Simulation summary

At the r2SCAN+rVV10 level, rhombohedral BaTiO3 (11-20) grown on tetragonal Cu2ZnGeSe4 (001) shows a work of separation per unit area of 0.53 J/m2, a shortest film–substrate distance of 1.93 Å and an interface dipole of -0.75 eV.
At the r2SCAN+rVV10 level, rhombohedral As3La8SeTe4 in No. 166 shows an average volume per atom of 31 Å3/atom.
According to r2SCAN+rVV10, triclinic C10H26Cl2MgN6O8 in No. 2 has an electron DOS effective mass of 5.9 m_e, a Nc at 300 K of 3.6e+20 cm⁻³, a ΔE to next CB of 0.37 eV, an effective mass of a hole (m*h) of 6.5 m_e, a hole DOS effective mass of 9.7 m_e and a 300 K effective density of valence-band states NV of 7.6e+20 cm⁻³.
According to DFT (r2SCAN), the (001) face of tetragonal Fe2Pt in No. 141 (11.3 Å film) has a magnetic moment per atom of 2.2 μB/atom.
According to MS1, monoclinic Ge2LuO7Sc in No. 5 (remark: doubtful: it includes the strain energy of another functional's geometry) has a heat of formation of -2.7 eV atom⁻¹.
At the DFT (r2SCAN) level, monoclinic Au3Cu4Pd2 in No. 12 shows a B0 of 164 GPa.
According to DFT (r2SCAN), Ca4GeN4 in P21/c has a B0 of 91 GPa.
According to DFT (r2SCAN), tetragonal CoGeHf4 in No. 124 has a free-carrier plasma frequency of 2.64 eV, an RMS Fermi velocity of 2.05 ×10⁵ m/s, a product of electrical resistivity ρ and carrier mean free path λ of 17.6 ×10⁻¹⁶ Ω m², a min. plasma freq. of 2.25 eV, an ωp,max of 3.29 eV and a ρλ along the most favorable axis of 13.6 ×10⁻¹⁶ Ω m².
At the DFT (r2SCAN) level, tetragonal Al2Cu5Zn in No. 139 shows a main component Vzz of the EFG tensor at Zn of 0.76 ×10²¹ V/m², an electric field gradient asymmetry η at the zinc nucleus of 0.00, a modulus of the zinc nuclear quadrupole coupling e²Qq/h of 2.25 MHz, a highest nuclear quadrupole resonance frequency of zinc of 0.676 MHz, a main component Vzz of the EFG tensor at Al of -0.43 ×10²¹ V/m² and an electric field gradient asymmetry η at the aluminum nucleus of 0.00.
At the r2SCAN+U level, a statistically disordered mixed crystal of CaV0.75Fe0.25O3 in No. 62 shows an average magnitude of the local Fe spin moment (atomic spheres) of 3.89 μB and an average magnitude of the local V spin moment (atomic spheres) of 0.50 μB.
At the DFT (r2SCAN) level, ScZr2NiCu2Ga3 in Amm2 shows a density of states at the Fermi level of 0.66 per eV per atom.
According to DFT (r2SCAN), monoclinic Ag2Au3Pd4 in No. 12 has an average interband ε₂ between 800 and 2500 nm of 26.
At the r2SCAN shifted to the HSE06 gap level, K3NaHf2S6 in C2/m shows a threshold energy for direct absorption of 1 per micrometer of 3.59 eV, a calculated absorption edge offset above Eg of 0.38 eV, a threshold energy for direct absorption of 10 per micrometer of 3.66 eV, an α_direct at λ = 589 nm of 0.00 per μm and an ideal solar cell efficiency η (thickness L = 0.5 μm, direct absorption) of 0.9 %.
At the r2SCAN+rVV10 shifted to the HSE06 gap level, triclinic C8H21NO4S in No. 2 shows a threshold energy for direct absorption of 1 per micrometer of 8.71 eV, a calculated absorption edge offset above Eg of 0.98 eV, a threshold energy for direct absorption of 10 per micrometer of 9.20 eV, an α_direct at λ = 589 nm of 0.00 per μm and an ideal solar cell efficiency η (thickness L = 0.5 μm, direct absorption) of 0.0 %.
According to DFT (r2SCAN), rhombohedral IrO12Y6 in No. 148 has a percent change in lattice parameter a per 1% change in volume of 0.33 and a percent c-axis strain at 1% volumetric strain of 0.35.
At the r2SCAN+rVV10 level, orthorhombic Ag2CsI3 in No. 62 (remark: without LO-TO splitting) shows an ω_max(Γ) of 148 cm⁻¹.